With r²SCAN, we obtain for MnNa3O4 (#31) (remark: the magnetic order is undecided) a total spin moment of 2.0 μB per formula unit.
Calculations on Fe2Pb3Rh8SnZn2 (#139) with BEEF-vdW (remark: another spin order may be lower) yield a magnetic moment per formula unit of 7.81 μB.
Calculations on Nd2PbSe8Si2 (#9) with r2SCAN+rVV10 (remark: 4f moments left out) yield a magnetic moment per formula unit of 0.00 μB.
With HISS, we obtain for Co3Ni (#194) (remark: doubtful: the cells may be in different spin or electronic states, so their differences needn't come from the stated change) a total spin moment of 6.15 μB/formula unit.
Calculations on ErFe3Ge2 (P63/mmc) with r²SCAN (remark: 4f moments left out; the magnetic order is undecided) yield a magnetic moment of 0.00 μB per formula unit.
Calculations on BaMn3RuF11 (P63) with r²SCAN (remark: the magnetic order is undecided) yield a total spin moment per formula unit of 4.0 μB.
With r2SCAN+U, we obtain for Cu16FeO24Sr7 (#5) a total spin moment of 4.00 μB per formula unit.
With r²SCAN, we obtain for LaO4Pa (#141) a net magnetic moment of 0.00 μB/formula unit.
With r2SCAN+rVV10, we obtain for HgIn4Te3 (C2/m) a net moment per formula unit of 0.00 μB.
Calculations on B2Mn2Y (#139) with SCAN+rVV10 (remark: other calculations of this phase find no net moment) yield a total magnetic moment of 4.09 μB/formula unit.
With SOGGA, we obtain for nickel trichloride (#148) (remark: other calculations of this phase find no net moment) a total spin moment per formula unit of 1.0 μB.
With PBE+U, we obtain for F9Mg2NiRb3 (#194) (remark: another spin order may be lower) a total spin moment per formula unit of 2.00 μB.
With r²SCAN, we obtain for Ag3AsSe3 (#161) a magnetic moment per formula unit of 0.00 μB.
With BLYP, we obtain for Yb2Ni12P7 (P-6) a net magnetic moment per formula unit of 0.00 μB.
With GGA-PBE, we obtain for Li5Co3H12 (Im-3m) a magnetic moment of 0.00 μB per formula unit.
Calculations on Al2Ge3O9 (#2) with r²SCAN yield a magnetic moment of 0.00 μB per formula unit.